Computed values

TiAl(001) on an In2O3(110) substrate | r2SCAN+rVV10 (remark: this method failed a lab check: work of separation) | W_sep 4.63 J/m²